Calculated properties

Ti (space group Fm-3m) / DFT-PBE / conventional cell volume 70.03 Å³ / number of atoms in the cell 4
Nd1 Ru2 Si2 (space group I4/mmm) / DFT (r2SCAN) / conventional cell volume (10 atoms) 172.6 Å³
Cu4 Pt1 (space group I4/m) / DFT-PBEsol / conventional cell volume 121.6 Å³ / number of atoms in the cell 10 / volume per atom 12.16 Å³
At6 Ce1 Cs2 (space group P6_3mc) / r2SCAN+rVV10 / conventional cell volume 878.6 Å³ / number of atoms in the cell 18 / volume per atom 48.81 Å³